Computed values

crystal; space group; case; method; isotropic surface stress f (tensile positive) [N/m]
BaScCo₄P₄ (barium scandium cobalt phosphide); P4/mmm, tetragonal; (101) facet, terminated by P over P and Co; r²SCAN; 0.7
BiInO₄ (bismuth indium oxide); P2/c, monoclinic; (010) facet, terminated by 2 O over In; r²SCAN; 1.9